First-principles data

Within hybrid DFT (HSE06), the complex formed by aluminum on the silicon site and an interstitial fluorine atom (Al_Si–F_i) in 4H-SiC is found to have a pair binding energy (Al_Si[-] + F_i[+] → (Al_Si–F_i)[0], > 0 is attractive) of 1.25 eV and a pair binding energy (Al_Si[-] + F_i[-] → (Al_Si–F_i)[2-], > 0 is attractive) of -0.15 eV.